Computed values

When amorphous Si:H (62 at.% Si and 38 at.% H, 1.868 g/cc) is calculated with r²SCAN+rVV10 (remark: a learned potential made the glass; this method failed its lab check; its conductivities tend to be low), the Allen-Feldman thermal conductivity at 300 K is 0.484 W/(m K) and the thermal diffusivity at 300 K is 0.292 mm²/s. We ran r²SCAN+rVV10 on amorphous Ta95Al5 oxide (remark: a learned potential made the glass; this method failed its lab check; its conductivities tend to be low) and found that its Allen-Feldman thermal conductivity at 300 K is 0.680 W/(m K) and its thermal diffusivity at 300 K is 0.314 mm²/s. When amorphous germanium-tellurium-selenium (15 at.% Ge, 78 at.% Te and 7 at.% Se) is calculated with r²SCAN+rVV10 (remark: a learned potential made the glass; this method failed its lab check; its conductivities tend to be low), the Allen-Feldman thermal conductivity at 300 K is 0.129 W/(m K) and the thermal diffusivity at 300 K is 0.113 mm²/s. When amorphous Hf₂₄.₇Ge₈.₇O₆₆.₇ is calculated with r²SCAN+rVV10 (remark: a learned potential made the glass; this method failed its lab check; its conductivities tend to be low), the Allen-Feldman thermal conductivity at 300 K is 0.765 W/(m K) and the thermal diffusivity at 300 K is 0.308 mm²/s.